Crystal	Space group	Method	Result	experiment
Cs2TiF6 (cesium hexafluorotitanate)	No. 164	DFT (r2SCAN)	shear modulus 12.3 GPa; modulus of elasticity in tension 31.8 GPa; ν 0.29; density ρ 4.28 g cm⁻³; bulk modulus 24.9 GPa; elastic anisotropy (universal index) 0.61	density 4.1 g/cm³
W3MoTe4Se4	P3m1	r2SCAN+rVV10	shear modulus 34.8 GPa; modulus of elasticity in tension 83.4 GPa; ν 0.20; density ρ 8.85 g cm⁻³; bulk modulus 36.9 GPa; elastic anisotropy (universal index) 3.1	-
CdBeS2	No. 33	DFT (r2SCAN)	shear modulus 35 GPa; modulus of elasticity in tension 90 GPa	-
RhBi4	Ia-3d	r2SCAN+rVV10	shear modulus 15.2 GPa; modulus of elasticity in tension 41.1 GPa; ν 0.35; density ρ 11.1 g cm⁻³; bulk modulus 46.4 GPa; elastic anisotropy (universal index) 1.8	density 11 g/cm³ (α, X-ray)
In2TeSe2	No. 109	r2SCAN+rVV10	shear modulus 12 GPa; modulus of elasticity in tension 29 GPa	-
BaSe3 (barium triselenide)	No. 113	DFT (r2SCAN)	shear modulus 20 GPa; modulus of elasticity in tension 51 GPa	-
BaMg2Pb2	P4/nmm	DFT (r2SCAN)	shear modulus 20.0 GPa; modulus of elasticity in tension 50.7 GPa; ν 0.27; density ρ 6.52 g cm⁻³; bulk modulus 36.4 GPa; elastic anisotropy (universal index) 0.05	density 6.5 g/cm³ (CaBe2Ge2 type, measured density)
BaCaAu2Sb2	No. 164	r2SCAN+rVV10	shear modulus 32.4 GPa; modulus of elasticity in tension 81.7 GPa; ν 0.26; density ρ 8.18 g cm⁻³; bulk modulus 51.5 GPa; elastic anisotropy (universal index) 0.86	-
Sr8In2Ge	No. 12	DFT (r2SCAN)	shear modulus 13.5 GPa; modulus of elasticity in tension 33.2 GPa; ν 0.23; density ρ 3.81 g cm⁻³; bulk modulus 19.9 GPa; elastic anisotropy (universal index) 0.96	-
BaMg4Si3	No. 123	DFT (r2SCAN)	shear modulus 47.9 GPa; modulus of elasticity in tension 112 GPa; ν 0.16; density ρ 2.90 g cm⁻³; bulk modulus 55.4 GPa; elastic anisotropy (universal index) 0.03	-
Bi3Ir3O11	No. 201	DFT (r2SCAN)	shear modulus 60 GPa; modulus of elasticity in tension 159 GPa	-
Sr3MnTi2O9	No. 123	DFT (r2SCAN)	shear modulus 124 GPa; modulus of elasticity in tension 306 GPa	-